formula	symmetry	method	result
Fe5Co	P-3m1	DFT-PBE	total spin moment 9.26 μB per formula unit
Ba3CuTa2O9	C2/m	r2SCAN+U	magnetic moment 0.00 μB/formula unit